Formula, Symmetry, System, Theory, Remark, Result
ordered Mg0.2Hg0.8Se, "I-4m2, tetragonal", hole-type charge carriers, HSE06 + SOC, -, Seebeck coefficient at 600 K (doping 1e+18 per cm³) 31 μV/K; Seebeck coefficient at 600 K (doping 1e+19 per cm³) 372 μV/K; Seebeck coefficient at 600 K (doping 1e+20 per cm³) 203 μV/K; Seebeck coefficient at 600 K (doping 1e+21 per cm³) 74 μV/K
ordered Ga0.5Al0.5F3, "R-3, rhombohedral", free carriers (electrons), r2SCAN + SOC, -, Seebeck coefficient at 600 K (doping 1e+18 per cm³) -513 μV/K; Seebeck coefficient at 600 K (doping 1e+19 per cm³) -317 μV/K; Seebeck coefficient at 600 K (doping 1e+20 per cm³) -139 μV/K
LiY(CN2)2, Pbcn, electrons, HSE06 + SOC, -, Seebeck coefficient at 600 K (doping 1e+18 per cm³) -756 μV/K; Seebeck coefficient at 600 K (doping 1e+19 per cm³) -558 μV/K; Seebeck coefficient at 600 K (doping 1e+20 per cm³) -361 μV/K; Seebeck coefficient at 600 K (doping 1e+21 per cm³) -178 μV/K
Na3Ca2TaO6, Fddd, electrons, r2SCAN + SOC, -, Seebeck coefficient at 600 K (doping 1e+18 per cm³) -675 μV/K; Seebeck coefficient at 600 K (doping 1e+19 per cm³) -477 μV/K; Seebeck coefficient at 600 K (doping 1e+20 per cm³) -286 μV/K; Seebeck coefficient at 600 K (doping 1e+21 per cm³) -124 μV/K
skutterudite RhP3, -, free carriers (electrons), r2SCAN + SOC, "The undoped crystal's own electrons and holes change the coefficient by 10 μV/K or more up to 10²¹ per cm³ at 300 K, up to 10²¹ at 600 K and up to 10²¹ at 900 K, and the second set's often at heavier doping and lower temperature too. Those values hang on the overlap, and on giving electrons and holes the same relaxation time. r2SCAN can close a real gap. HSE06 gives these bands no gap", Seebeck coefficient at 600 K (doping 1e+18 per cm³) -18 μV/K; Seebeck coefficient at 600 K (doping 1e+19 per cm³) -20 μV/K; Seebeck coefficient at 600 K (doping 1e+20 per cm³) -39 μV/K; Seebeck coefficient at 600 K (doping 1e+21 per cm³) -84 μV/K
PbIF, "P4/nmm, tetragonal", free carriers (electrons), HSE06 + SOC, -, Seebeck coefficient at 600 K (doping 1e+18 per cm³) -476 μV/K; Seebeck coefficient at 600 K (doping 1e+19 per cm³) -282 μV/K; Seebeck coefficient at 600 K (doping 1e+20 per cm³) -117 μV/K; Seebeck coefficient at 600 K (doping 1e+21 per cm³) -75 μV/K
glaserite-type V2ScK3O8, -, hole-type charge carriers, HSE06 + SOC, -, Seebeck coefficient at 600 K (doping 1e+18 per cm³) 816 μV/K; Seebeck coefficient at 600 K (doping 1e+19 per cm³) 618 μV/K; Seebeck coefficient at 600 K (doping 1e+20 per cm³) 420 μV/K; Seebeck coefficient at 600 K (doping 1e+21 per cm³) 222 μV/K
BaCd2Ge2, I4/mmm, electrons, r2SCAN + SOC, "The undoped crystal's own electrons and holes change the coefficient by 10 μV/K or more up to 10²¹ per cm³ at 300 K, up to 10²¹ at 600 K and up to 10²¹ at 900 K, and the second set's often at heavier doping and lower temperature too. Those values, of which some even have their sign reversed, hang on the overlap, and on giving electrons and holes the same relaxation time. r2SCAN can close a real gap", Seebeck coefficient at 600 K (doping 1e+18 per cm³) -2 μV/K; Seebeck coefficient at 600 K (doping 1e+19 per cm³) -2 μV/K; Seebeck coefficient at 600 K (doping 1e+20 per cm³) -4 μV/K; Seebeck coefficient at 600 K (doping 1e+21 per cm³) -26 μV/K
Ba3InB3O9, "R-3, rhombohedral", free carriers (electrons), r2SCAN + SOC, -, Seebeck coefficient at 600 K (doping 1e+18 per cm³) -529 μV/K; Seebeck coefficient at 600 K (doping 1e+19 per cm³) -333 μV/K; Seebeck coefficient at 600 K (doping 1e+20 per cm³) -152 μV/K; Seebeck coefficient at 600 K (doping 1e+21 per cm³) -24 μV/K
BaCa4Te5, C2/m, electrons, r2SCAN + SOC, -, Seebeck coefficient at 600 K (doping 1e+18 per cm³) -579 μV/K; Seebeck coefficient at 600 K (doping 1e+19 per cm³) -381 μV/K; Seebeck coefficient at 600 K (doping 1e+20 per cm³) -193 μV/K; Seebeck coefficient at 600 K (doping 1e+21 per cm³) -53 μV/K
AsS2, P21, holes, r2SCAN + SOC, -, Seebeck coefficient at 600 K (doping 1e+18 per cm³) 624 μV/K; Seebeck coefficient at 600 K (doping 1e+19 per cm³) 427 μV/K; Seebeck coefficient at 600 K (doping 1e+20 per cm³) 238 μV/K; Seebeck coefficient at 600 K (doping 1e+21 per cm³) 88 μV/K
ZnH4C4O4, "C2/c, monoclinic", free carriers (electrons), HSE06 + SOC, -, Seebeck coefficient at 600 K (doping 1e+18 per cm³) -798 μV/K; Seebeck coefficient at 600 K (doping 1e+19 per cm³) -599 μV/K; Seebeck coefficient at 600 K (doping 1e+20 per cm³) -401 μV/K; Seebeck coefficient at 600 K (doping 1e+21 per cm³) -203 μV/K
In2GeTe4, "I-42m, tetragonal", hole-type charge carriers, HSE06 + SOC, -, Seebeck coefficient at 600 K (doping 1e+18 per cm³) -43 μV/K; Seebeck coefficient at 600 K (doping 1e+19 per cm³) 287 μV/K; Seebeck coefficient at 600 K (doping 1e+20 per cm³) 237 μV/K; Seebeck coefficient at 600 K (doping 1e+21 per cm³) 68 μV/K
AlGaCu2S4, "I-42m, tetragonal", hole-type charge carriers, r2SCAN + SOC, -, Seebeck coefficient at 600 K (doping 1e+18 per cm³) 684 μV/K; Seebeck coefficient at 600 K (doping 1e+19 per cm³) 487 μV/K; Seebeck coefficient at 600 K (doping 1e+20 per cm³) 295 μV/K; Seebeck coefficient at 600 K (doping 1e+21 per cm³) 141 μV/K
Ba6SnNb4O18, R-3m, holes, HSE06 + SOC, -, Seebeck coefficient at 600 K (doping 1e+18 per cm³) 796 μV/K; Seebeck coefficient at 600 K (doping 1e+19 per cm³) 597 μV/K; Seebeck coefficient at 600 K (doping 1e+20 per cm³) 399 μV/K; Seebeck coefficient at 600 K (doping 1e+21 per cm³) 202 μV/K
Ag2SiSe3, Cc, electrons, HSE06 + SOC, -, Seebeck coefficient at 600 K (doping 1e+18 per cm³) -389 μV/K; Seebeck coefficient at 600 K (doping 1e+19 per cm³) -200 μV/K; Seebeck coefficient at 600 K (doping 1e+20 per cm³) -65 μV/K
CuI, P-3m1, holes, r2SCAN + SOC, -, Seebeck coefficient at 600 K (doping 1e+18 per cm³) 601 μV/K; Seebeck coefficient at 600 K (doping 1e+19 per cm³) 404 μV/K; Seebeck coefficient at 600 K (doping 1e+20 per cm³) 224 μV/K; Seebeck coefficient at 600 K (doping 1e+21 per cm³) 112 μV/K
AuYTe2, "Amm2, orthorhombic", free carriers (electrons), HSE06 + SOC, -, Seebeck coefficient at 600 K (doping 1e+18 per cm³) -2 μV/K; Seebeck coefficient at 600 K (doping 1e+19 per cm³) -2 μV/K; Seebeck coefficient at 600 K (doping 1e+20 per cm³) -2 μV/K; Seebeck coefficient at 600 K (doping 1e+21 per cm³) 0 μV/K
Ge2As2Se5, "P-3m1, trigonal", hole-type charge carriers, HSE06 + SOC, -, Seebeck coefficient at 600 K (doping 1e+18 per cm³) 585 μV/K; Seebeck coefficient at 600 K (doping 1e+19 per cm³) 417 μV/K; Seebeck coefficient at 600 K (doping 1e+20 per cm³) 231 μV/K; Seebeck coefficient at 600 K (doping 1e+21 per cm³) 98 μV/K
CuAg2AsO4, "P1, triclinic", hole-type charge carriers, HSE06 + SOC, -, Seebeck coefficient at 600 K (doping 1e+18 per cm³) 764 μV/K; Seebeck coefficient at 600 K (doping 1e+19 per cm³) 566 μV/K; Seebeck coefficient at 600 K (doping 1e+20 per cm³) 368 μV/K; Seebeck coefficient at 600 K (doping 1e+21 per cm³) 178 μV/K
monoclinic SiP2O7, P21/c, electrons, r2SCAN + SOC, -, Seebeck coefficient at 600 K (doping 1e+18 per cm³) -499 μV/K; Seebeck coefficient at 600 K (doping 1e+19 per cm³) -303 μV/K; Seebeck coefficient at 600 K (doping 1e+20 per cm³) -125 μV/K
K2Mg5Sn3, I4/mmm, electrons, HSE06 + SOC, -, Seebeck coefficient at 600 K (doping 1e+18 per cm³) -22 μV/K; Seebeck coefficient at 600 K (doping 1e+19 per cm³) -24 μV/K; Seebeck coefficient at 600 K (doping 1e+20 per cm³) -37 μV/K; Seebeck coefficient at 600 K (doping 1e+21 per cm³) -71 μV/K
TbCl2F, "C2/c, monoclinic", free carriers (electrons), r2SCAN + SOC, -, Seebeck coefficient at 600 K (doping 1e+18 per cm³) -752 μV/K; Seebeck coefficient at 600 K (doping 1e+19 per cm³) -554 μV/K; Seebeck coefficient at 600 K (doping 1e+20 per cm³) -356 μV/K; Seebeck coefficient at 600 K (doping 1e+21 per cm³) -168 μV/K